[r2SCAN+D4] HfGeTe in P4/nmm: ionisation energy of a free-standing layer = 4.68 eV, vacuum-level shift from one side of a freestanding layer to the other = 0.00 eV, theoretical bulk-to-monolayer band-gap widening = 0.00 eV, net sheet magnetisation of a free-standing layer = 0 μB per nm², E_exf = 19.5 meV Å⁻²